Calculated properties

Formula	Symmetry	Functional	Remark	E_f [eV per atom]	measured
Sc₄AuCSb	Cmcm	DFT (r2SCAN)	-	-0.86	-
CoCO3	R-3c	r2SCAN+U	-	-1.52	formation enthalpy = -172.7 kcal/mol, or -1.498 eV/atom (298 K)
Pd₄Au₄In	I4/mmm	DFT (r2SCAN)	-	-0.22	-
α-tetraphosphorus tetrasulfide	C2/c	r2SCAN+rVV10	-	-0.16	P4S4 (phase not stated): formation enthalpy = -0.2209 eV/atom (298 K)
Hf₄InC₂Se	P-6m2	DFT (PBEsol)	-	-1.01	-
AgGeSbSe₃	P3₁	DFT (r2SCAN)	-	-0.21	-
ScGa	Pm-3m	DFT (r2SCAN)	-	-0.63	-
TiTaRe₂	Fm-3m	DFT (r2SCAN)	-	-0.51	-
LaIr₆Sn₄	P-6m2	DFT (r2SCAN)	-	-0.28	-
NbMoWReSe₈	Pmm2	PET-OMat-S (machine-learned potential)	doubtful: it includes the strain energy of another functional's geometry	-0.55	-
HfZr3Ta2N6	C2	PET-OMAD-S (machine-learned potential)	-	-1.69	-
ThOS	P4/nmm	DFT (r2SCAN)	-	-3.36	-
Np₂BrF₆	C2/m	r2SCAN+U	-	-3.68	-
Mg₃AgZn	Cmcm	DFT (r2SCAN)	-	-0.11	-
GeRu₂O₆	P4₂/mnm	DFT (r2SCAN)	-	-1.38	-
HfTa₂As₂Se	P-6m2	DFT (r2SCAN)	-	-0.76	-